[DFT (r2SCAN)] Cu₆La₆O₁₇ in No. 12: average Bader volume of La = 18.1 Å³, average Bader volume of Cu = 11.4 Å³, average Bader volume of O = 13.6 Å³
[DFT (r2SCAN)] ZrPa₈S₁₇ in No. 12: g(EF) = 0.66 per eV per atom
[r2SCAN+U] TiLiRb₂F₆ in No. 71: effective density of states in the valence band at 300 K = 6.5e+20 cm⁻³
[r2SCAN+U] PaCr₂ZnO₈ in No. 22: μ_Pa = 0.08 Bohr magnetons
[DFT (r2SCAN)] TiMg₇H₁₆ in No. 225: single-crystal elastic constant C11 = 177 GPa, single-crystal elastic constant C12 = 14.2 GPa, single-crystal elastic constant C44 = 17.8 GPa
[DFT (r2SCAN)] Mn₂ReB in No. 63: average volume per atom = 11.0 Å^3/atom
[r2SCAN+D3(BJ)-ATM] ZnN6 in P21/c, -1.5% uniaxial strain along [010]: calculated electronic band gap = 3.89 eV
[DFT (r2SCAN)] InAgPdHf in No. 216: shear modulus G = 30.5 GPa, E = 85.3 GPa, Poisson's coefficient ν = 0.40, mass density = 11.6 g/cc, hydrostatic bulk modulus = 141 GPa, elastic anisotropy (universal index) = 12
[DFT (r2SCAN)] RuSr₂Na₃O₆ in No. 12: Ru–O nearest-neighbor distance = 1.99 Å, Na–O nearest-neighbor distance = 2.30 Å, Sr–O nearest-neighbor distance = 2.45 Å
[PBEsol+DMFT at 600 K with a fixed double counting] NiPtSi2 in P21/m: smaller of the magnetic-ion shares of the valence and conduction band edge states in DMFT, taken as 0 when no gap exists or a wide band sets it = 0.00 %
[DFT (PBEsol)] AlMnSi in No. 129: average volume per atom = 11.9 Å^3/atom
[DFT (r2SCAN)] Zr2TcTl in P4/mmm: real part of the dielectric function at 633 nm = 5.2, imaginary dielectric function ε2(633 nm) = 33